Formula & Symmetry & Method & Result \\
\hline
ordered In$_{0.8}$Al$_{0.2}$As$_{0.4}$Sb$_{0.6}$ & R3m & PBE & unit cell volume (hexagonal axes, 30 atoms) 972.4 Å³; volume per atom 32.41 Å³ \\
zinc-blende CdS & - & HSE06 & conventional cell volume (Z = 4) 204.0 Å³ \\
Pt$_{2}$Ru & P$\bar{3}$m1 & SevenNet-l3i5 (machine-learned potential) & unit-cell volume 45.35 Å³; number of atoms in the cell 3 \\
Mo$_{2}$NbO$_{6}$ & Pc & r²SCAN+U & conventional cell volume 213.5 Å³; number of formula units Z 2 \\